r2SCAN+rVV10 predicts that PbSrNa$_2$Br$_6$ (R3) has an energy above hull of 36 meV/atom, a cohesive energy of 3.35 eV/atom, a density of 4.17 g/cm³ and a formation energy with spin-orbit coupling of -1.696 eV/atom.

r2SCAN+rVV10 gives PTeSe$_3$ (P2$_1$/c) an energy above hull of 65 meV/atom, a cohesive energy of 2.83 eV/atom, a density of 4.48 g/cm³ and a formation energy with spin-orbit coupling of -0.002 eV/atom.

r²SCAN gives alpha'-distrontium silicate (Pnma) an energy above hull of 6 meV/atom, a cohesive energy of 6.09 eV/atom and a density of 4.56 g/cm³. As measured, Sr2SiO4 (Pnma) has a density of 4.5 g/cm³ (orthorhombic, 298 K).

r²SCAN predicts that Y$_3$RbF$_{10}$ (Fm-3m) has an energy above hull of 0.0 meV/atom, a cohesive energy of 5.87 eV/atom and a density of 4.63 g/cm³.